Calculated properties

r2SCAN meta-GGA run on orthorhombic BaGa2O3S in Imm2 finished: Frohlich constant for electrons = 2.13, conduction-band polaron binding energy = 85 meV, effective mass of the electron polaron = 0.54 m0, mean polar LO phonon energy = 39 meV
r2SCAN meta-GGA run on tetragonal CaGd2InS in P4/mmm (remark: not the ground state) finished: average volume per atom = 29.0 Å³/atom